When TbCo4B4 (P42/nmc) is calculated with r²SCAN, the M_tot (excl. 4f) is 0.00 μB per formula unit.
We ran r²SCAN on NaNd2OsO6 (P21/c) and found that its M_tot (excl. 4f) is 0.00 μB per formula unit.